Simulation summary

[vdW-DF2] CsCl-type RuTi: unit cell volume (2 atoms) = 31.00 Å³, volume per atom = 15.50 Å³
[SevenNet-l3i5 (machine-learned potential)] S2Ta (P42/mnm, no. 136): unit cell volume = 121.0 Å³, number of atoms in the cell = 6, volume per atom = 20.17 Å³